At the a search for hops corrected in HSE06 (with a learned potential, which alone relaxed some or all structures) level, BaSrNb4N8 [P-31m] (ion: Cu, by: interstitial, directions: 1) shows a HSE06-calculated migration energy Em of Cu_i along the easiest route of 0.754 eV. At the HSE06 (on a learned potential's structures, which DFT didn't relax again where its forces were small, with any size correction from that potential's own relaxations, and in HSE06's lattice) level, mullite-type YMn₂O₅ shows a HSE06-calculated migration energy Em of Cu_i along the easiest route of 1.386 eV.